BaLa$_{2}$In$_{3}$ in P4/mmm, no. 123; r2SCAN meta-GGA; ε$_{2}$ at 0.5 eV excluding the intraband (Drude) term 23; ε$_{2}$ at 0.75 eV excluding the intraband (Drude) term 39; ε$_{2}$ at 1 eV excluding the intraband (Drude) term 37; ε$_{2}$ at 1.25 eV excluding the intraband (Drude) term 33; ε$_{2}$ at 1.5 eV excluding the intraband (Drude) term 28; ε$_{2}$ at 2 eV excluding the intraband (Drude) term 22
Ti2Pd2Pt5 in C2/m; r2SCAN meta-GGA; ε$_{2}$ at 0.5 eV excluding the intraband (Drude) term 79; ε$_{2}$ at 0.75 eV excluding the intraband (Drude) term 57; ε$_{2}$ at 1 eV excluding the intraband (Drude) term 47; ε$_{2}$ at 1.25 eV excluding the intraband (Drude) term 36; ε$_{2}$ at 1.5 eV excluding the intraband (Drude) term 34; ε$_{2}$ at 2 eV excluding the intraband (Drude) term 33
BaPd$_{2}$Si$_{2}$ in C2/c, no. 15; r2SCAN meta-GGA; ε$_{2}$ at 3 eV excluding the intraband (Drude) term 7.5; ε$_{2}$ at 5 eV excluding the intraband (Drude) term 5.4
Li$_{2}$ZnSn$_{2}$ in I4$_{1}$/amd, no. 141; r2SCAN meta-GGA; ε$_{2}$ at 3 eV excluding the intraband (Drude) term 31; ε$_{2}$ at 5 eV excluding the intraband (Drude) term 4.6
Pt$_{2}$RhIn in I$\bar{4}$m2, no. 119; r2SCAN meta-GGA; ε$_{2}$ at 3 eV excluding the intraband (Drude) term 15; ε$_{2}$ at 5 eV excluding the intraband (Drude) term 5.6
Ru$_{2}$VGe in P4/mmm, no. 123; r2SCAN meta-GGA; ε$_{2}$ at 3 eV excluding the intraband (Drude) term 25; ε$_{2}$ at 5 eV excluding the intraband (Drude) term 12
LaAg$_{3}$In$_{2}$ in Cmmm, no. 65; r2SCAN meta-GGA; ε$_{2}$ at 3 eV excluding the intraband (Drude) term 9.2; ε$_{2}$ at 5 eV excluding the intraband (Drude) term 5.4
Y2Cu3Zn5 in P-4m2; r2SCAN meta-GGA; ε$_{2}$ at 3 eV excluding the intraband (Drude) term 7.4; ε$_{2}$ at 5 eV excluding the intraband (Drude) term 6.8
Mg$_{6}$Au$_{5}$In in Immm, no. 71; r2SCAN meta-GGA; ε$_{2}$ at 0.5 eV excluding the intraband (Drude) term 91; ε$_{2}$ at 0.75 eV excluding the intraband (Drude) term 40; ε$_{2}$ at 1 eV excluding the intraband (Drude) term 37; ε$_{2}$ at 1.25 eV excluding the intraband (Drude) term 43; ε$_{2}$ at 1.5 eV excluding the intraband (Drude) term 34; ε$_{2}$ at 2 eV excluding the intraband (Drude) term 11
MgPtAu in Cmcm, no. 63; r2SCAN meta-GGA; ε$_{2}$ at 0.5 eV excluding the intraband (Drude) term 36; ε$_{2}$ at 0.75 eV excluding the intraband (Drude) term 40; ε$_{2}$ at 1 eV excluding the intraband (Drude) term 26; ε$_{2}$ at 1.25 eV excluding the intraband (Drude) term 22; ε$_{2}$ at 1.5 eV excluding the intraband (Drude) term 24; ε$_{2}$ at 2 eV excluding the intraband (Drude) term 18
Mg5PdIn6 in Immm; r2SCAN meta-GGA; ε$_{2}$ at 0.5 eV excluding the intraband (Drude) term 127; ε$_{2}$ at 0.75 eV excluding the intraband (Drude) term 44; ε$_{2}$ at 1 eV excluding the intraband (Drude) term 25; ε$_{2}$ at 1.25 eV excluding the intraband (Drude) term 25; ε$_{2}$ at 1.5 eV excluding the intraband (Drude) term 31; ε$_{2}$ at 2 eV excluding the intraband (Drude) term 20
Y$_{2}$ZnAl$_{2}$ in P4/mbm, no. 127; r2SCAN meta-GGA; ε$_{2}$ at 3 eV excluding the intraband (Drude) term 10; ε$_{2}$ at 5 eV excluding the intraband (Drude) term 8.2
BaMg$_{2}$Zn in Cmcm, no. 63; r2SCAN meta-GGA; ε$_{2}$ at 3 eV excluding the intraband (Drude) term 6.3; ε$_{2}$ at 5 eV excluding the intraband (Drude) term 2.6
Ti$_{4}$CoRh$_{3}$ in P4/mmm, no. 123; r2SCAN meta-GGA; ε$_{2}$ at 0.5 eV excluding the intraband (Drude) term 94; ε$_{2}$ at 0.75 eV excluding the intraband (Drude) term 48; ε$_{2}$ at 1 eV excluding the intraband (Drude) term 34; ε$_{2}$ at 1.25 eV excluding the intraband (Drude) term 30; ε$_{2}$ at 1.5 eV excluding the intraband (Drude) term 25; ε$_{2}$ at 2 eV excluding the intraband (Drude) term 16
Y$_{2}$ScAgN in P4/mmm, no. 123; r2SCAN meta-GGA; ε$_{2}$ at 3 eV excluding the intraband (Drude) term 8.2; ε$_{2}$ at 5 eV excluding the intraband (Drude) term 5.5
PtCu5Al2 in Pbam; r2SCAN meta-GGA; ε$_{2}$ at 0.5 eV excluding the intraband (Drude) term 133; ε$_{2}$ at 0.75 eV excluding the intraband (Drude) term 52; ε$_{2}$ at 1 eV excluding the intraband (Drude) term 25; ε$_{2}$ at 1.25 eV excluding the intraband (Drude) term 14; ε$_{2}$ at 1.5 eV excluding the intraband (Drude) term 8.7; ε$_{2}$ at 2 eV excluding the intraband (Drude) term 8.4